DFT results

[SCAN] TiIrCo2 (space group P4/mmm): volume = 12.0 Å³ per atom
[r2SCAN] ScZrBi (space group P4/nmm): volume = 24.4 Å³ per atom
[r2SCAN] GaKPo2 (space group I4/mcm): volume = 35.1 Å³ per atom
[HSE06] rhodium aluminide (space group P42/mmc): volume = 13.9 Å³ per atom